Task: estimate the r2SCAN+rVV10 result for Al2 K3 Sb3 (space group Cmcm).
Answer: hull distance 0.0 meV atom⁻¹, cohesion energy 2.85 eV atom⁻¹, theoretical density 3.29 g/cc and ΔHf (incl. SOC) -0.523 eV atom⁻¹